{"formula": "AlCuPd2", "sg": "Cmmm, #65", "xc": "r2SCAN+SOC", "cell volume [Å³]": 109.0, "number of atoms in the cell": 8, "volume per atom [Å³]": 13.62}
{"formula": "SSe3Zr8", "sg": "Imm2, #44", "xc": "DFT (PBEsol)", "cell volume [Å³]": 499.0, "number of formula units Z": 2, "volume per atom [Å³]": 20.79}